crystal, symmetry, case, method, remark, result
glassy SiNO (atomic ratio Si:N:O = 40:40:20), -, "O_N center, mean of the individual site values", r²SCAN, the same calculation in HSE06 failed its lab check in oxides; a learned potential made the glass, E(+/0) - E_VBM 2.29 eV; E(0/-) - E_VBM 1.43 eV; E(+/-) - E_VBM 1.86 eV
Sr2Sc2O5, Ima2, (211) surface, r²SCAN, -, surface energy 1.19 J m⁻²
NdZnTl, No. 194, -, r²SCAN, -, rigidity modulus 46.8 GPa; E 113 GPa; Poisson's ratio 0.21; density 9.28 g cm⁻³; incompressibility K 63.3 GPa; AU 0.37
C28H16N4O2S2, No. 2, -, r²SCAN+rVV10 shifted to the HSE06 gap, -, static index of refraction (electronic only) 2.50; high-frequency relative permittivity 6.24; long-wavelength Δn 0.569; refractive-index anisotropy at 589 nm 1.038; energy at which direct absorption first reaches 1 per micrometre 0.78 eV
Zn15Ga, P-6m2, -, r²SCAN, -, CIELAB lightness L* 91; color coordinate a* 0.00; CIELAB yellow-blue coordinate b* -4; chroma (C*ab) 4
K3PuF6, No. 14, -, r²SCAN+U, -, energy above the convex hull 39 meV/atom; density 4.06 g cm⁻³
Ca5Sn2As6, No. 55, Al_Sn center, r²SCAN+rVV10 with HSE06 band edges, -, E(0/-) - E_VBM 0.01 eV; E_CBM - E(0/-) 0.79 eV
Cs2TlVSe4, I-42m, "(100) surface, 12.7 Å film", LDA, -, surface ionization energy 5.24 eV